First-principles data

r2SCAN+rVV10 gives InS (space group Pnma) a total magnetic moment of 0.00 μB/formula unit.